Calculated properties

Task: estimate the r²SCAN+rVV10 result for C₁₀H₁₀CuN₆O₆ (P-1).
Answer: phonon cutoff frequency 3247 cm-1, highest LO phonon frequency at Γ 3247 cm-1, average phonon frequency 996 cm-1, equivalent Debye temperature for the first phonon frequency moment 1911 K, width of the widest forbidden frequency range between phonon bands 1408 cm-1 and phonon zero-point energy EZP 185.2 meV/atom

Q: What does r²SCAN+rVV10 give for TlAgThSe₃ (Cmcm)?
A: The phonon cutoff frequency is 198 cm-1, the highest LO phonon frequency at Γ is 198 cm-1, the average phonon frequency is 103 cm-1, the equivalent Debye temperature for the first phonon frequency moment is 198 K, the width of the widest forbidden frequency range between phonon bands is 17 cm-1 and the phonon zero-point energy EZP is 19.2 meV/atom.

Task: estimate the r2SCAN result for ordered Ga₀.₂₅Al₀.₇₅N (P-43m).
Answer: phonon cutoff frequency 874 cm-1, highest LO phonon frequency at Γ 874 cm-1, average phonon frequency 504 cm-1, equivalent Debye temperature for the first phonon frequency moment 967 K, width of the widest forbidden frequency range between phonon bands 16 cm-1 and phonon zero-point energy EZP 93.8 meV/atom

Q: What does r²SCAN+rVV10 give for AgAlP₂Se₆ (C2)?
A: The phonon cutoff frequency is 482 cm-1, the average phonon frequency is 189 cm-1, the equivalent Debye temperature for the first phonon frequency moment is 363 K, the width of the widest forbidden frequency range between phonon bands is 58 cm-1, the phonon zero-point energy EZP is 35.2 meV/atom and the constant-volume specific heat (Cv, 298 K) is 0.339 J/g·K.